{"compound": "ZnS", "system": "V migration by the interstitial mechanism, zinc-blende, charge +2, unpaired electrons: 3", "method": "HSE", "remark": "By the program's test, r2SCAN's top is a crossing of two electronic states, and not a smooth saddle; this method missed its lab check", "3D migration barrier [eV]": 1.63}
{"compound": "zinc-blende gallium(III) antimonide", "system": "N interstitial migration, q = -1", "method": "CCSD(T) embedded in RPA+", "remark": "r2SCAN's barrier changed by -0.35 eV from the smaller supercell to the larger, so it may not be converged in the cell's size; The final single points moved r2SCAN's barrier by +0.31 eV, so it depends on the k-points, or on which electronic state a run finds; HSE06's own value at that k-point differs by 0.32 eV from that with the cell's usual sampling, so the defect's levels disperse or its state differs; The region's orbitals weren't clearly set apart from the rest in both structures, so the two regions may not be alike; The program warned of embedding_orbital_count_uncertain", "3D migration barrier [eV]": 1.19}
{"compound": "SiC", "space_group": "P63mc", "system": "Sb migration by the vacancy mechanism, 4H, on Si's site, paired with a vacancy of Si, charge -2, unpaired electrons: 1", "method": "HSE", "migration energy barrier E_mig (for transport at least along [1 2 0]) [eV]": 2.87, "highest saddle-point energy for solute jumps [eV]": 1.55}
{"compound": "Zn3WN4", "space_group": "Pmn21", "system": "Zn migration by the interstitial mechanism, charge: 2, path: the easiest", "method": "HSE06 on a learned potential's paths", "E_mig [eV]": 0.33}
{"compound": "zinc-blende aluminium arsenide", "system": "Cl interstitial migration, q = +1", "method": "r²SCAN", "3D migration barrier [eV]": 1.29}
{"compound": "ordered ferroelectric hafnium zirconate", "system": "Zn interstitial migration, q = +2", "method": "HSE", "migration energy barrier along the [1 0 0] direction [eV]": 1.64}
{"compound": "wolframite-type nickel(II) molybdate", "system": "Ni vacancy diffusion, ion charge: 2, path: the easiest", "method": "r²SCAN+U on a learned potential's paths", "E_mig [eV]": 1.91}
{"compound": "PrAu2Al2", "space_group": "P4/nmm", "system": "Al migration by the vacancy mechanism, path: the easiest", "method": "r²SCAN on a learned potential's paths", "E_mig [eV]": 1.84}
{"compound": "BN", "system": "Al migration by the interstitial mechanism, hexagonal, charge +3", "method": "RPA+ on r²SCAN's orbitals", "remark": "this method missed its lab check", "migration energy within the (0 0 1) plane [eV]": 0.48}
{"compound": "strontium zirconium oxide (Sr2Zr7O16)", "space_group": "R-3", "system": "O vacancy diffusion, ion charge: -2, path: the easiest", "method": "HSE06 on a learned potential's paths", "E_mig [eV]": 1.34}
{"compound": "yttrium tungsten oxide (Y6WO12)", "space_group": "R-3", "system": "O vacancy diffusion, ion charge: -2, path: the easiest", "method": "r²SCAN on a learned potential's paths", "E_mig [eV]": 1.05}
{"compound": "ZrO2", "space_group": "P21/c", "system": "Cl migration by the vacancy mechanism, monoclinic, on O's site, paired with a vacancy of O, charge +3", "method": "r²SCAN", "migration barrier within the (1 0 0) plane [eV]": 1.86, "highest saddle-point energy for solute jumps [eV]": 1.55, "upper bound on the 3D migration barrier [eV]": 2.21}
{"compound": "InGaAs2", "space_group": "P-4m2", "system": "Ti migration by the interstitial mechanism, ordered zinc-blende, charge +2, unpaired electrons: 2", "method": "r²SCAN", "migration barrier within the (0 0 1) plane [eV]": 0.92, "upper bound on the 3D migration barrier [eV]": 1.10}
{"compound": "zinc-blende ZnSe", "system": "vacancy-assisted diffusion of substitutional Li on Zn sites, q = -3", "method": "RPA+ on HSE06's orbitals", "remark": "The guest and the vacancy have formal charges of one sign, so they may repel, and be kept together only by the definition; this method missed its lab check", "3D migration barrier [eV]": 1.18}
{"compound": "Tl3TaS4", "space_group": "I-43m", "system": "Tl migration by the vacancy mechanism, charge: 1, path: the easiest", "method": "r²SCAN+rVV10 on a learned potential's paths", "E_mig [eV]": 0.15}
{"compound": "Cu2O", "system": "C migration by the interstitial mechanism, cuprite, charge 0", "method": "r²SCAN", "remark": "In r2SCAN the search met a form with two or more host atoms on other elements' sites, 1.3 eV under the path's top; this method missed its lab check", "3D migration barrier [eV]": 1.34}
{"compound": "rutile germanium(IV) oxide", "system": "vacancy-assisted diffusion of substitutional Sc on Ge sites, q = -5", "method": "r²SCAN", "remark": "The guest and the vacancy have formal charges of one sign, so they may repel, and be kept together only by the definition", "migration energy barrier along the [0 0 1] direction [eV]": 2.77, "highest saddle-point energy for solute jumps [eV]": 2.77, "activation barrier for migration along the (1 1 0) plane (upper bound) [eV]": 2.83, "upper bound on the 3D migration barrier [eV]": 3.18}
{"compound": "fcc copper", "system": "vacancy-assisted diffusion of substitutional Ga on Cu sites", "experimental value": "Cu (Fm-3m): activation energy of diffusion = 192.1 kJ/mol (for Ga, radioactive tracer)", "method": "r²SCAN", "3D migration barrier [eV]": 0.82, "highest saddle-point energy for solute jumps [eV]": 0.56, "diffusional activation energy [eV]": 1.83, "E_form(vacancy) [eV]": 1.18, "solute-vacancy binding energy (positive when binding is favorable) [eV]": 0.17}
{"compound": "PdCs10P4S16", "space_group": "P4_2/mmc", "system": "Cs vacancy diffusion, ion charge: 1, path: the easiest", "method": "HSE06 on a learned potential's paths", "E_mig [eV]": 0.54}
{"compound": "LaAlO3", "system": "Cu migration by the interstitial mechanism, rhombohedral, charge +2, unpaired electrons: 1", "method": "RPA+ on r²SCAN's orbitals", "remark": "this method missed its lab check", "3D migration barrier [eV]": 2.17}
{"compound": "SrNiS2O8", "space_group": "R-3", "system": "Sr vacancy diffusion, ion charge: 2, path: the easiest", "method": "r²SCAN+U on a learned potential's paths", "E_mig [eV]": 3.38}
{"compound": "MgO", "space_group": "Fm-3m", "system": "Ni migration by the vacancy mechanism, rock-salt, on Mg's site, paired with a vacancy of Mg, charge -2, unpaired electrons: 2", "method": "r²SCAN", "3D migration barrier [eV]": 2.03, "highest saddle-point energy for solute jumps [eV]": 2.03}
{"compound": "scandium cobalt silicide (Sc3Co2Si3)", "space_group": "Cmcm", "system": "Sc interstitial migration, path: the easiest", "method": "r²SCAN on a learned potential's paths", "E_mig [eV]": 0.20}
{"compound": "zinc-blende ZnTe", "system": "vacancy-assisted diffusion of substitutional Ti on Zn sites, q = 0", "method": "r²SCAN", "3D migration barrier [eV]": 1.20, "highest saddle-point energy for solute jumps [eV]": 0.96}
{"compound": "GaP", "space_group": "F-43m", "system": "S migration by the interstitial mechanism, zinc-blende, charge 0", "method": "r²SCAN", "3D migration barrier [eV]": 0.86}
{"compound": "FeNi3 intermetallic", "space_group": "I4/mmm", "system": "Ni interstitial migration, path: the easiest", "method": "r²SCAN on a learned potential's paths", "E_mig [eV]": 0.30}
{"compound": "rutile tin(IV) oxide", "system": "Ca interstitial migration, q = +2", "method": "r²SCAN", "remark": "this method missed its lab check", "diffusion barrier along [0 0 1] [eV]": 0.21}
{"compound": "rhombohedral lithium metatantalate", "system": "B interstitial migration, q = +3", "method": "RPA+ on r²SCAN's orbitals", "remark": "this method missed its lab check", "diffusion barrier along [1 2 -1] [eV]": 1.19}
{"compound": "C54 titanium disilicide", "system": "vacancy-assisted diffusion of substitutional vanadium on Ti sites", "method": "r²SCAN", "migration energy barrier along the [0 1 1] direction [eV]": 4.16, "highest saddle-point energy for solute jumps [eV]": 4.16, "upper bound on the 3D migration barrier [eV]": 4.53}
{"compound": "BeO", "space_group": "P63mc", "system": "Ca migration by the interstitial mechanism, wurtzite, charge +2", "method": "HSE", "remark": "r2SCAN's barrier changed by +0.30 eV from the smaller supercell to the larger, so it may not be converged in the cell's size", "migration barrier within the (0 0 1) plane [eV]": 1.98}
{"compound": "zircon-type ZrSiO4", "system": "vacancy-assisted diffusion of substitutional N on O sites, q = -1", "method": "RPA+ on HSE06's orbitals", "remark": "At the highest saddle the closed shell isn't the lowest electronic state; this method missed its lab check", "3D migration barrier [eV]": 4.08}
{"compound": "SrTiO3", "space_group": "I4/mcm", "system": "Cu migration by the interstitial mechanism, tetragonal, charge +1", "method": "HSE", "3D migration barrier [eV]": 1.15}